First-principles data

Crystal, Theory, Enthalpy of formation [eV/atom]
half-Heusler SnNiTi, DFT (r2SCAN), -0.58